{"compound": "Fe₂Pd₉Sb", "space_group": "P4/mmm, tetragonal", "method": "r2SCAN meta-GGA", "principal component of the electric field gradient at the iron site [×10²¹ V/m²]": -0.07, "asymmetry parameter η of the Fe EFG tensor": 0.00, "principal component of the electric field gradient at the antimony site [×10²¹ V/m²]": 1.69, "asymmetry parameter η of the Sb EFG tensor": 0.00, "absolute value of the nuclear quadrupole coupling constant of antimony [MHz]": 22.2, "highest pure quadrupole resonance frequency of antimony [MHz]": 6.66}
{"compound": "Na₂In₂B₂P₄O₁₆(OH)₂", "space_group": "P2₁/c, monoclinic", "method": "r2SCAN meta-GGA", "principal component of the electric field gradient at the sodium site [×10²¹ V/m²]": -0.50, "asymmetry parameter η of the Na EFG tensor": 0.37, "absolute value of the nuclear quadrupole coupling constant of sodium [MHz]": 1.27, "highest pure quadrupole resonance frequency of sodium [MHz]": 0.648, "principal component of the electric field gradient at the indium site [×10²¹ V/m²]": -1.15, "asymmetry parameter η of the In EFG tensor": 0.99}
{"compound": "Ti4MoTe4", "space_group": "I4/m", "method": "r2SCAN meta-GGA", "principal component of the electric field gradient at the titanium site [×10²¹ V/m²]": -0.96, "asymmetry parameter η of the Ti EFG tensor": 0.81, "absolute value of the nuclear quadrupole coupling constant of titanium [MHz]": 5.72, "highest pure quadrupole resonance frequency of titanium [MHz]": 1.14, "principal component of the electric field gradient at the molybdenum site [×10²¹ V/m²]": -16.7, "asymmetry parameter η of the Mo EFG tensor": 0.00}
{"compound": "ScNi₄In", "space_group": "F4̄3m, cubic", "method": "r2SCAN meta-GGA", "principal component of the electric field gradient at the scandium site [×10²¹ V/m²]": 0.00, "principal component of the electric field gradient at the nickel site [×10²¹ V/m²]": -3.84, "asymmetry parameter η of the Ni EFG tensor": 0.00, "absolute value of the nuclear quadrupole coupling constant of nickel [MHz]": 15.0, "highest pure quadrupole resonance frequency of nickel [MHz]": 7.52, "principal component of the electric field gradient at the indium site [×10²¹ V/m²]": 0.00}
{"compound": "La₂BiCuSe₅", "space_group": "Cmc2₁, orthorhombic", "method": "r²SCAN+rVV10", "principal component of the electric field gradient at the bismuth site [×10²¹ V/m²]": -1.96, "asymmetry parameter η of the Bi EFG tensor": 0.60, "absolute value of the nuclear quadrupole coupling constant of bismuth [MHz]": 20.0, "highest pure quadrupole resonance frequency of bismuth [MHz]": 3.24, "principal component of the electric field gradient at the copper site [×10²¹ V/m²]": 4.14, "asymmetry parameter η of the Cu EFG tensor": 0.28}
{"compound": "Cs₂ScInTe₄", "space_group": "Fddd, orthorhombic", "method": "r²SCAN+rVV10", "principal component of the electric field gradient at the tellurium site [×10²¹ V/m²]": 35.8, "asymmetry parameter η of the Te EFG tensor": 0.05}
{"compound": "CaSn(PO4)2", "space_group": "P-3", "method": "r2SCAN meta-GGA", "principal component of the electric field gradient at the phosphorus site [×10²¹ V/m²]": -3.60, "asymmetry parameter η of the P EFG tensor": 0.00}
{"compound": "Sr2NiRuZn6", "space_group": "R-3m", "method": "r2SCAN meta-GGA", "principal component of the electric field gradient at the strontium site [×10²¹ V/m²]": 1.97, "asymmetry parameter η of the Sr EFG tensor": 0.00, "absolute value of the nuclear quadrupole coupling constant of strontium [MHz]": 14.5, "highest pure quadrupole resonance frequency of strontium [MHz]": 2.42, "principal component of the electric field gradient at the nickel site [×10²¹ V/m²]": 0.36, "asymmetry parameter η of the Ni EFG tensor": 0.00}
{"compound": "BaPdPtSb₂", "space_group": "I4/mmm, tetragonal", "method": "r²SCAN+rVV10", "principal component of the electric field gradient at the barium site [×10²¹ V/m²]": 2.66, "asymmetry parameter η of the Ba EFG tensor": 0.00, "absolute value of the nuclear quadrupole coupling constant of barium [MHz]": 15.2, "highest pure quadrupole resonance frequency of barium [MHz]": 7.58, "principal component of the electric field gradient at the palladium site [×10²¹ V/m²]": 1.63}
{"compound": "Fr2NaTlCl6", "space_group": "Fm-3m", "method": "r²SCAN+rVV10", "principal component of the electric field gradient at the francium site [×10²¹ V/m²]": 0.00, "principal component of the electric field gradient at the sodium site [×10²¹ V/m²]": 0.00, "principal component of the electric field gradient at the thallium site [×10²¹ V/m²]": 0.00, "principal component of the electric field gradient at the chlorine site [×10²¹ V/m²]": 13.6, "asymmetry parameter η of the Cl EFG tensor": 0.00, "absolute value of the nuclear quadrupole coupling constant of chlorine [MHz]": 26.9}
{"compound": "CaMgTe2", "space_group": "Pmmn", "method": "r²SCAN+rVV10", "principal component of the electric field gradient at the calcium site [×10²¹ V/m²]": -0.69, "asymmetry parameter η of the Ca EFG tensor": 0.26, "absolute value of the nuclear quadrupole coupling constant of calcium [MHz]": 0.679, "highest pure quadrupole resonance frequency of calcium [MHz]": 0.145, "principal component of the electric field gradient at the magnesium site [×10²¹ V/m²]": 0.62, "asymmetry parameter η of the Mg EFG tensor": 0.26}
{"compound": "Ba3Ag2Al4", "space_group": "C2/m", "method": "r2SCAN meta-GGA", "principal component of the electric field gradient at the silver site [×10²¹ V/m²]": 12.3, "asymmetry parameter η of the Ag EFG tensor": 0.85}
{"compound": "K₄NaAuP₂", "space_group": "P6₃/mmc, hexagonal", "method": "r²SCAN+rVV10", "principal component of the electric field gradient at the sodium site [×10²¹ V/m²]": 0.81, "asymmetry parameter η of the Na EFG tensor": 0.00, "absolute value of the nuclear quadrupole coupling constant of sodium [MHz]": 2.02, "highest pure quadrupole resonance frequency of sodium [MHz]": 1.01, "principal component of the electric field gradient at the phosphorus site [×10²¹ V/m²]": 2.43, "asymmetry parameter η of the P EFG tensor": 0.00}
{"compound": "LiTeO₂Cl", "space_group": "P2₁/m, monoclinic", "method": "r²SCAN+rVV10", "principal component of the electric field gradient at the chlorine site [×10²¹ V/m²]": 6.67, "asymmetry parameter η of the Cl EFG tensor": 0.22, "absolute value of the nuclear quadrupole coupling constant of chlorine [MHz]": 13.2, "highest pure quadrupole resonance frequency of chlorine [MHz]": 6.64}
{"compound": "Sc2Mn4Cu3C3", "space_group": "C2/c", "method": "r2SCAN meta-GGA", "principal component of the electric field gradient at the scandium site [×10²¹ V/m²]": 1.98, "asymmetry parameter η of the Sc EFG tensor": 0.49, "absolute value of the nuclear quadrupole coupling constant of scandium [MHz]": 10.5, "highest pure quadrupole resonance frequency of scandium [MHz]": 2.20}
{"compound": "Sr₂Cu₂In", "space_group": "Immm, orthorhombic", "method": "r2SCAN meta-GGA", "principal component of the electric field gradient at the strontium site [×10²¹ V/m²]": 3.18, "asymmetry parameter η of the Sr EFG tensor": 0.43, "absolute value of the nuclear quadrupole coupling constant of strontium [MHz]": 23.4, "highest pure quadrupole resonance frequency of strontium [MHz]": 3.85, "principal component of the electric field gradient at the copper site [×10²¹ V/m²]": 5.26, "asymmetry parameter η of the Cu EFG tensor": 0.33}